formula  space group  system  method  result
barium gold oxide BaAu2O4  I41/a  -  DFT (r2SCAN)  net moment 0.00 μB per atom
Zr2NbZn6 intermetallic  P6/mmm  -  DFT (r2SCAN)  plasma frequency 3.37 eV; rms Fermi velocity 3.13 ×10⁵ m/s; resistivity times mean free path 14.7 ×10⁻¹⁶ Ω m²; lowest plasma frequency 2.91 eV; highest plasma frequency 4.14 eV; resistivity times mean free path along best axis 9.89 ×10⁻¹⁶ Ω m²
La3Ir0.875Nb0.125O7  Cmcm  random alloy  hybrid DFT (HSE06)  calculated band gap 1.68 eV
hexagonal NiSb(10-11)/tetragonal MnAl(001)  -  -  r2SCAN+rVV10  work of separation 3.61 J/m²; shortest distance across 2.40 Å; contact potential -0.0105 eV